GGA-PBEsol run on chalcopyrite zinc germanium diphosphide, -0.5% biaxial strain in the (110) plane finished: harmonic mean of the directional hole effective masses = 0.199 mₑ, energy difference ΔE with respect to the unstrained lattice = 0.603 meV per atom, mean in-plane stress σ∥ (positive = tensile) = -0.912 GPa; vs lab value: unstrained ZnGeP2 (chalcopyrite, I-42d): hole mass 0.5 m_e
r2SCAN+D3(BJ) run on MgY2SnO6 (R-3) finished: harmonic mean of the directional hole effective masses = 1.798 mₑ
optPBE-vdW run on Sb2Te5 (Fdd2) (remark: doubtful: it relaxed to a cell whose proportions differ from the given one's by over 8%) finished: harmonic mean of the directional hole effective masses = 0.591 mₑ
GLLB-SC run on SnGe3Se3Te (Pm), +3.38% shear strain between [010] and [100] finished: harmonic mean of the directional hole effective masses = 0.439 mₑ
rVV10 run on C8H6BrN3O2 (P-1) finished: harmonic mean of the directional hole effective masses = 2.308 mₑ
HSE06+D3(BJ) run on C12H14Cl4N4O2Pt (P-1), at 1.5 GPa (remark: doubtful) finished: harmonic mean of the directional hole effective masses = 3.908 mₑ
mBEEF run on ZnSrC2O6 (R-3) finished: harmonic mean of the directional hole effective masses = 2.834 mₑ
r2SCAN+D3(BJ) run on zirconium(IV) molybdate (P-3m1) finished: harmonic mean of the directional hole effective masses = 2.840 mₑ
GGA-PBEsol run on ZrSnO3 (Amm2) finished: harmonic mean of the directional hole effective masses = 0.538 mₑ
optB88-vdW run on C10H8Cl2CuI2N2 (P-1), +1.5% uniaxial strain along [100], other dimensions held finished: harmonic mean of the directional hole effective masses = 2.130 mₑ, largest atomic spin magnetic moment = 0.473 Bohr magnetons
GGA-PBEsol run on Tl2CaI4 (C2/m) finished: harmonic mean of the directional hole effective masses = 0.491 mₑ
rVV10 run on C7H5Br2NO2 (P-1), -3% uniaxial strain along [001] finished: harmonic mean of the directional hole effective masses = 3.026 mₑ, energy difference ΔE with respect to the unstrained lattice = 0.167 meV per atom, stress along the uniaxial loading direction (positive for tension) = -0.156 GPa
r²SCAN run on Ti3GeN4O2 (P1) (remark: doubtful) finished: harmonic mean of the directional hole effective masses = 2.017 mₑ
r²SCAN run on RuLaSrBaO6 (F-43m) (remark: not the ground state; doubtful) finished: harmonic mean of the directional hole effective masses = 1.942 mₑ
rev-vdW-DF2 run on ZrIn2Cl6 (R-3), on the lattice of In2ZrBr6 (remark: doubtful) finished: harmonic mean of the directional hole effective masses = 1.103 mₑ
r2SCAN+D3(BJ) run on In2GeTe (I-42d) (remark: doubtful: the gap is so narrow that the bands may be inverted) finished: harmonic mean of the directional hole effective masses = 0.051 mₑ
MGGAC run on Cu2MoO4 (Fd-3m) (remark: doubtful) finished: harmonic mean of the directional hole effective masses = 2.547 mₑ
r2SCAN+D3(BJ) run on GaYTe3 (Cmc21) finished: harmonic mean of the directional hole effective masses = 0.365 mₑ
LDA run on TlClBr2 (P1) finished: harmonic mean of the directional hole effective masses = 1.804 mₑ
r²SCAN run on In2Ga2Al3Sb7 (R3m) (remark: doubtful: the gap is so narrow that the bands may be inverted) finished: harmonic mean of the directional hole effective masses = 0.089 mₑ
r2SCAN+rVV10 run on Bi2Ca3Se6 (R-3m) finished: harmonic mean of the directional hole effective masses = 0.602 mₑ
SCAN+rVV10 run on SnBaLiNaO4 (I-4) finished: harmonic mean of the directional hole effective masses = 2.023 mₑ
GGA-PBEsol run on AuCsSe2 (P4/mbm), at 0.5 GPa finished: harmonic mean of the directional hole effective masses = 0.906 mₑ
LDA run on MgGa2Se4 (P-42m) finished: harmonic mean of the directional hole effective masses = 0.774 mₑ, GH = 20.76 GPa, isotropic Young's modulus in the Voigt–Reuss–Hill (VRH) scheme = 53.94 GPa, stiffness matrix element C11 = 68.65 GPa, stiffness matrix element C12 = 50.08 GPa
r²SCAN run on PoAlGaSe4 (I-4) finished: harmonic mean of the directional hole effective masses = 0.833 mₑ
r²SCAN run on calcium scandium oxide (Cmcm) (remark: doubtful) finished: harmonic mean of the directional hole effective masses = 1.319 mₑ
SOGGA run on Zn3Be2Se3Te2 (R3m), at 1 GPa finished: harmonic mean of the directional hole effective masses = 0.290 mₑ
GGA-PBEsol run on Al3B2As4Sb (Cm) finished: harmonic mean of the directional hole effective masses = 0.219 mₑ
rVV10 run on Ca6SO2Br6 (P-31m), on the lattice of Ca6SO2Cl6 finished: harmonic mean of the directional hole effective masses = 0.636 mₑ, GH = 25.14 GPa, isotropic Young's modulus in the Voigt–Reuss–Hill (VRH) scheme = 65.85 GPa, stiffness matrix element C11 = 91.48 GPa, stiffness matrix element C12 = 41.36 GPa
vdW-DF2 run on ordered MgSe0.5Te0.5 (P4/mmm) finished: harmonic mean of the directional hole effective masses = 0.560 mₑ, GH = 30.72 GPa, isotropic Young's modulus in the Voigt–Reuss–Hill (VRH) scheme = 74.74 GPa, stiffness matrix element C11 = 88.81 GPa, stiffness matrix element C12 = 15.09 GPa
LDA run on CdSr2Se3 (Immm) finished: harmonic mean of the directional hole effective masses = 0.506 mₑ
r²SCAN run on Na2LaReN4 (I-4) finished: harmonic mean of the directional hole effective masses = 2.444 mₑ